| Formula | Symmetry | Theory | Result |
|---|---|---|---|
| C10H17ON | P1, #1 | r²SCAN+rVV10 | field gradient Vzz (O) -16.5 ×10²¹ V/m²; field gradient's asymmetry (O) 0.93; quadrupole coupling size (O) 10.2 MHz; highest NQR line (O) 2.73 MHz; field gradient Vzz (N) -7.21 ×10²¹ V/m²; field gradient's asymmetry (N) 0.03 |
| La2NiPdZn4 | Amm2 | r²SCAN | field gradient Vzz (Ni) 8.80 ×10²¹ V/m²; field gradient's asymmetry (Ni) 0.06; quadrupole coupling size (Ni) 34.5 MHz; highest NQR line (Ni) 17.3 MHz; field gradient Vzz (Pd) 18.9 ×10²¹ V/m²; field gradient's asymmetry (Pd) 0.27 |
| Ca2CuSi | P2_1/m, #11 | r²SCAN | field gradient Vzz (Cu) -8.30 ×10²¹ V/m²; field gradient's asymmetry (Cu) 0.82; quadrupole coupling size (Cu) 44.1 MHz; highest NQR line (Cu) 24.4 MHz; field gradient Vzz (Si) 1.82 ×10²¹ V/m²; field gradient's asymmetry (Si) 0.75 |
| Ca4Ni3CoSi8O24 | P2, #3 | r²SCAN+U | field gradient Vzz (Co) 10.1 ×10²¹ V/m²; field gradient's asymmetry (Co) 0.47; quadrupole coupling size (Co) 103 MHz; highest NQR line (Co) 21.5 MHz |
| Sc7S | Cmcm, #63 | r²SCAN | field gradient Vzz (S) -2.38 ×10²¹ V/m²; field gradient's asymmetry (S) 0.29; quadrupole coupling size (S) 4.00 MHz; highest NQR line (S) 2.03 MHz |
| NaLiCu2Cl4 | I-42m | r²SCAN | field gradient Vzz (Cl) 6.78 ×10²¹ V/m²; field gradient's asymmetry (Cl) 0.83; quadrupole coupling size (Cl) 13.4 MHz; highest NQR line (Cl) 7.42 MHz |
| CsBS3O11 | P21/c | r²SCAN | field gradient Vzz (Cs) -1.71 ×10²¹ V/m²; field gradient's asymmetry (Cs) 0.42; quadrupole coupling size (Cs) 0.142 MHz; highest NQR line (Cs) 0.030 MHz; field gradient Vzz (B) 0.54 ×10²¹ V/m²; field gradient's asymmetry (B) 0.67 |
| Sr2Ni3PdSn4 | P-4m2, #115 | r²SCAN | field gradient Vzz (Sr) 0.88 ×10²¹ V/m²; field gradient's asymmetry (Sr) 0.08; quadrupole coupling size (Sr) 6.51 MHz; highest NQR line (Sr) 1.08 MHz; field gradient Vzz (Pd) 4.73 ×10²¹ V/m²; field gradient's asymmetry (Pd) 0.00 |
| LaHfPd6 | P4/mmm, #123 | r²SCAN | field gradient Vzz (La) -0.96 ×10²¹ V/m²; field gradient's asymmetry (La) 0.00; quadrupole coupling size (La) 4.77 MHz; highest NQR line (La) 1.02 MHz; field gradient Vzz (Hf) -3.29 ×10²¹ V/m²; field gradient's asymmetry (Hf) 0.00 |
| Ti4ZnAlN2 | P-6m2, #187 | r²SCAN | field gradient Vzz (Zn) -9.76 ×10²¹ V/m²; field gradient's asymmetry (Zn) 0.00; quadrupole coupling size (Zn) 28.8 MHz; highest NQR line (Zn) 8.64 MHz; field gradient Vzz (Al) -4.15 ×10²¹ V/m²; field gradient's asymmetry (Al) 0.00 |
| Sr5Sn2P6 | Pbam, #55 | r²SCAN+rVV10 | field gradient Vzz (Sn) -7.36 ×10²¹ V/m²; field gradient's asymmetry (Sn) 0.23 |
| BaCaGa2Si2 | P6_3/mmc, #194 | r²SCAN | field gradient Vzz (Ba) -2.49 ×10²¹ V/m²; field gradient's asymmetry (Ba) 0.00; quadrupole coupling size (Ba) 14.2 MHz; highest NQR line (Ba) 7.10 MHz; field gradient Vzz (Ca) 0.70 ×10²¹ V/m²; field gradient's asymmetry (Ca) 0.00 |
| CsIF4 | I4/mcm | r²SCAN | field gradient Vzz (Cs) 2.77 ×10²¹ V/m²; field gradient's asymmetry (Cs) 0.00; quadrupole coupling size (Cs) 0.229 MHz; highest NQR line (Cs) 0.049 MHz; field gradient Vzz (I) -224 ×10²¹ V/m²; field gradient's asymmetry (I) 0.00 |
| Sr4SeS3 | C2/m | r²SCAN+rVV10 | field gradient Vzz (Se) 0.89 ×10²¹ V/m²; field gradient's asymmetry (Se) 0.72 |
| calcium metaniobate | C2/m, #12 | r²SCAN | field gradient Vzz (Ca) 3.14 ×10²¹ V/m²; field gradient's asymmetry (Ca) 0.07; quadrupole coupling size (Ca) 3.09 MHz; highest NQR line (Ca) 0.662 MHz; field gradient Vzz (Nb) -4.22 ×10²¹ V/m²; field gradient's asymmetry (Nb) 0.70 |
| CaCuScTe2Se | Cmcm | r²SCAN | field gradient Vzz (Te) 9.32 ×10²¹ V/m²; field gradient's asymmetry (Te) 0.03; field gradient Vzz (Se) 5.86 ×10²¹ V/m²; field gradient's asymmetry (Se) 0.63 |
| SrAg2Au3 | P6/mmm, #191 | r²SCAN | field gradient Vzz (Sr) 3.05 ×10²¹ V/m²; field gradient's asymmetry (Sr) 0.00; quadrupole coupling size (Sr) 22.5 MHz; highest NQR line (Sr) 3.75 MHz; field gradient Vzz (Ag) -11.4 ×10²¹ V/m²; field gradient's asymmetry (Ag) 0.00 |
| NiSn | P6_3/mmc, #194 | r²SCAN | field gradient Vzz (Ni) -3.09 ×10²¹ V/m²; field gradient's asymmetry (Ni) 0.00; quadrupole coupling size (Ni) 12.1 MHz; highest NQR line (Ni) 6.06 MHz; field gradient Vzz (Sn) 9.07 ×10²¹ V/m²; field gradient's asymmetry (Sn) 0.00 |
| CICl2F3 | Cmce | r²SCAN+rVV10 | field gradient Vzz (C) -1.75 ×10²¹ V/m²; field gradient's asymmetry (C) 0.01; field gradient Vzz (I) -148 ×10²¹ V/m²; field gradient's asymmetry (I) 0.52; quadrupole coupling size (I) 2459 MHz; highest NQR line (I) 704 MHz |
| TiV2Al4 | I4/mmm, #139 | r²SCAN | field gradient Vzz (Ti) 1.12 ×10²¹ V/m²; field gradient's asymmetry (Ti) 0.00; quadrupole coupling size (Ti) 6.69 MHz; highest NQR line (Ti) 1.43 MHz; field gradient Vzz (V) -6.27 ×10²¹ V/m²; field gradient's asymmetry (V) 0.00 |
| TlCoRhSe3 | P2_1/m, #11 | r²SCAN | field gradient Vzz (Rh) 1.12 ×10²¹ V/m²; field gradient's asymmetry (Rh) 0.58 |
| NbVCSe2 | P3m1 | r²SCAN+rVV10 | field gradient Vzz (Nb) -1.65 ×10²¹ V/m²; field gradient's asymmetry (Nb) 0.00; quadrupole coupling size (Nb) 12.7 MHz; highest NQR line (Nb) 2.12 MHz; field gradient Vzz (V) -1.76 ×10²¹ V/m²; field gradient's asymmetry (V) 0.00 |
| Sc4Mg5Zr | P4/mmm, #123 | r²SCAN | field gradient Vzz (Zr) 1.86 ×10²¹ V/m²; field gradient's asymmetry (Zr) 0.00; quadrupole coupling size (Zr) 7.93 MHz; highest NQR line (Zr) 2.38 MHz |
| CoPt | Cmcm | r²SCAN | field gradient Vzz (Co) 2.71 ×10²¹ V/m²; quadrupole coupling size (Co) 27.6 MHz; highest NQR line (Co) 5.52 MHz |
| NbV6Mo12 | P-1 | r²SCAN | field gradient Vzz (Nb) -0.97 ×10²¹ V/m²; field gradient's asymmetry (Nb) 0.31; quadrupole coupling size (Nb) 7.52 MHz; highest NQR line (Nb) 1.24 MHz |
| Hf(CN2)2 | Pbcn | r²SCAN | field gradient Vzz (Hf) 9.37 ×10²¹ V/m²; field gradient's asymmetry (Hf) 0.94; quadrupole coupling size (Hf) 764 MHz; highest NQR line (Hf) 148 MHz; field gradient Vzz (C) -3.84 ×10²¹ V/m²; field gradient's asymmetry (C) 0.16 |
| Pu3PtIn3Ge2 | P-62m, #189 | r²SCAN | field gradient Vzz (In) -12.3 ×10²¹ V/m²; field gradient's asymmetry (In) 0.21; quadrupole coupling size (In) 231 MHz; highest NQR line (In) 38.3 MHz; field gradient Vzz (Ge) -13.9 ×10²¹ V/m²; field gradient's asymmetry (Ge) 0.00 |
| C24H38N4NiO4P2S4 | P-1, #2 | r²SCAN+rVV10 | field gradient Vzz (Ni) -3.51 ×10²¹ V/m²; field gradient's asymmetry (Ni) 0.48; quadrupole coupling size (Ni) 13.7 MHz; highest NQR line (Ni) 7.13 MHz; field gradient Vzz (P) -3.34 ×10²¹ V/m²; field gradient's asymmetry (P) 0.73 |
| Y8CuAl2 | C2/m | r²SCAN | field gradient Vzz (Cu) 0.60 ×10²¹ V/m²; field gradient's asymmetry (Cu) 0.47; quadrupole coupling size (Cu) 3.20 MHz; highest NQR line (Cu) 1.66 MHz; field gradient Vzz (Al) 1.18 ×10²¹ V/m²; field gradient's asymmetry (Al) 0.77 |
| CsTl2Zn2Cl7 | R32 | r²SCAN+rVV10 | field gradient Vzz (Zn) 6.47 ×10²¹ V/m²; field gradient's asymmetry (Zn) 0.00; quadrupole coupling size (Zn) 19.1 MHz; highest NQR line (Zn) 5.73 MHz |
| TlBaTeBr | R-3m | r²SCAN+rVV10 | field gradient Vzz (Te) -6.23 ×10²¹ V/m²; field gradient's asymmetry (Te) 0.00; field gradient Vzz (Br) 0.21 ×10²¹ V/m²; field gradient's asymmetry (Br) 0.00; quadrupole coupling size (Br) 1.57 MHz; highest NQR line (Br) 0.784 MHz |
| MnRh3Zn4 | P4/mmm, #123 | r²SCAN | field gradient Vzz (Mn) -4.94 ×10²¹ V/m²; field gradient's asymmetry (Mn) 0.00; quadrupole coupling size (Mn) 39.4 MHz; highest NQR line (Mn) 11.8 MHz |